DFT results

crystal & symmetry & theory & result \\
\hline
KInTe$_2$ & P$\bar{4}$m2, tetragonal & r2SCAN+rVV10 & volume of the conventional unit cell (Z = 1) 170.5 Å³ \\
LuCuO$_3$ & Pm$\bar{3}$m, cubic & PBEsol & cell volume V (Z = 1) 51.38 Å³ \\